Simulation summary

| Compound | Symmetry | System | Method | Remark | Result |
|---|---|---|---|---|---|
| glassy silicon-carbon-hydrogen (11 at.% Si, 76 at.% C and 13 at.% H, 2.675 g/cc) | - | - | r²SCAN+rVV10 | a learned potential made the glass | pressure P 9.2 GPa |
| hexagonal AgMg3 | P6_3/mmc | - | r2SCAN | - | EFG Vzz (Mg) 0.16 ×10²¹ V/m²; (Vxx − Vyy)/Vzz at the Mg site 0.14; Mg quadrupolar coupling magnitude 0.768 MHz; highest pure quadrupole resonance frequency of magnesium 0.230 MHz; EFG Vzz (Ag) -1.04 ×10²¹ V/m²; (Vxx − Vyy)/Vzz at the Ag site 0.00 |
| tetragonal FeNiP2Sc | I-4m2 | - | r²SCAN + spin-orbit coupling | - | magnetization due to electron spin 0.29 T |
| trigonal SSb2 | P-3m1 | - | r²SCAN+D4 | - | E_f -0.1 eV/atom |
| rhombohedral Al3Ga4P7 | R3m | - | HISS | - | effective mass of electrons 0.35 m₀ |
| monoclinic HgOS(100) surface | P2_1 | - | band alignment in G0W0 (on r²SCAN's bands) | a learned potential puts a cut that couldn't be used 0.21 J/m² lower; the crystal distorts in a learned potential | IP (G0W0, most stable surface) 7.43 eV; surface EA (G0W0) 5.24 eV |
| triclinic AsIn2Sb | P1 | - | r2SCAN | - | volume 32 Å³ per atom |
| Ba2Pd6InGe | C2/m | - | r2SCAN | - | volume-normalized absorption cross section of a small nanosphere in water (400–700 nm) 18 μm²/μm³; volume-normalized absorption cross section of a small nanosphere in water (700–1350 nm) 6.9 μm²/μm³ |
| δ-NTa(100) surface | Fm-3m | - | r2SCAN | - | surface energy 1.2 J m⁻² |
| triclinic C14H18O6 | P-1 | - | r²SCAN+rVV10 | - | mean C Bader volume 8.3 Å3; mean H Bader volume 5.7 Å3; mean O Bader volume 15.3 Å3 |
| KCuC2 | C2/m | - | LC-ωPBE | - | calculated E_gap 7.5 eV |
| triclinic Au2BaSeSiTe3 | P1 | uniaxial [100] strain of +1.6%, laterally clamped | HSE06 | - | lowest zone-centre optic mode frequency (negative when imaginary) 22.58 cm⁻¹ |